First-principles data

Ca7O32RbReW7 (No. 81)
functional: r²SCANh
net magnetic moment: 0.00 μB/formula unit

CsO3P (No. 14)
functional: r²SCAN+rVV10
net magnetic moment: 0.00 μB/formula unit

ScCo3Al2 (P-3m1)
functional: DFT-r2SCAN
net magnetic moment: 0.00 μB/formula unit

EuNi5 (No. 191)
functional: DFT-PBE
net magnetic moment: 4.5 μB/formula unit

C4MgOSi4 (No. 164)
functional: r²SCAN+rVV10
net magnetic moment: 0.00 μB/formula unit

C2HgLi2Si (No. 122)
functional: DFT-r2SCAN
net magnetic moment: 0.00 μB/formula unit

CeKNaO6Te (No. 146)
functional: r²SCAN+rVV10
net magnetic moment: 0.00 μB/formula unit

HLa3O5Sb (No. 160)
functional: DFT-r2SCAN
net magnetic moment: 0.00 μB/formula unit

HgP (No. 12)
functional: DFT-r2SCAN
net magnetic moment: 0.00 μB/formula unit

Li2BaCrO4 (I-42m)
functional: DFT-PBEsol
remark: another spin order may be lower
net magnetic moment: 2.0 μB/formula unit

MnPS3 (C2/m)
functional: LDA+U
net magnetic moment: 0.00 μB/formula unit

Ba7EuO24Ti6Zr2 (No. 160)
functional: DFT-r2SCAN
remark: the magnetic order is undecided
net magnetic moment: 7.00 μB/formula unit

cubic BaMoO3
functional: r²SCAN+rVV10
net magnetic moment: 0.00 μB/formula unit

HgMoO4 (No. 88)
functional: DFT-HSE06
net magnetic moment: 0.00 μB/formula unit

CoLaSi2 (No. 63)
functional: DFT-PBEsol
net magnetic moment: 0.40 μB/formula unit

CuMn2Ni7O10 (No. 12)
functional: r²SCAN+U
net magnetic moment: 7.0 μB/formula unit

Lu6Ni2Pd (No. 71)
functional: DFT-r2SCAN
net magnetic moment: 0.00 μB/formula unit

FeB-type MnB (Pnma)
functional: optPBE-vdW
net magnetic moment: 1.75 μB/formula unit

Tl4Ca2O3 (P-3m1)
functional: DFT-r2SCAN
net magnetic moment: 0.00 μB/formula unit

Ba2Ru2ZnSb4 (P4/nmm)
functional: DFT-r2SCAN
net magnetic moment: 0.00 μB/formula unit

Ni3Pt2 (No. 139)
functional: HSEsol
net magnetic moment: 3.30 μB/formula unit

KNbS3 (Cmc21)
functional: DFT-HSE06
net magnetic moment: 0.00 μB/formula unit

B3BiO6 (No. 29)
functional: DFT-r2SCAN
net magnetic moment: 0.00 μB/formula unit

B3Cd4GdO10 (No. 8)
functional: DFT-r2SCAN
net magnetic moment: 0.00 μB/formula unit